Calculated properties

CdCl2-type NiCl2 in R-3m by r2SCAN -> unit cell volume (hexagonal axes, 9 atoms) 187.4 Å³, volume per atom 20.82 Å³
LiFe(SO4)F in P-1 by r2SCAN+U -> unit cell volume (48 atoms) 538.1 Å³
Ge₂SeS in P6₃mc by r2SCAN+rVV10 -> unit cell volume 179.4 Å³, number of formula units Z 2
TaTi₅C₃N₃ in P4mm by PET-MAD-S 1.6 (machine-learned potential) -> unit cell volume 120.7 Å³, number of atoms in the cell 12
Hg4Br3Cl3I2 in Fmm2 by HSE06+D3(BJ) -> unit cell volume (48 atoms) 1533 Å³
Rh3Tl2Pb in P6/mmm by r2SCAN -> unit cell volume 124.6 Å³, number of formula units Z 1
Ta₃Mo in Cmmm by r2SCAN+D3(BJ)-ATM -> unit cell volume (16 atoms) 275.4 Å³
LaLuSc₂O₆ in I4̄2m by MACE-MPA-0 (machine-learned potential) -> unit cell volume (20 atoms) 256.0 Å³